{"formula": "GaInCu2S4", "sg": "I-4", "case": "[001], [110] shear strain component = +5.4%", "xc": "PET-OMat-S (machine-learned potential)", "frequency of the lowest Γ-point optical mode (negative values denote imaginary frequencies) [cm-1]": 69.93}
{"formula": "SrAgP3O9", "sg": "P-1", "xc": "DFT-r2SCAN", "stiffness coefficient c44 [GPa]": 19.7, "stiffness coefficient c55 [GPa]": 21.1, "stiffness coefficient c66 [GPa]": 23.2, "stiffness coefficient c14 [GPa]": 5.6, "stiffness coefficient c15 [GPa]": 0.0, "stiffness coefficient c16 [GPa]": -24.4}